Simulation summary

K$_{2}$Pu(BO$_{3}$)$_{2}$ (R$\bar{3}$m, No. 166)
functional: r²SCAN
effective mass of electrons in the (001) plane: 3.8 m0
electron effective mass along c: 13 m0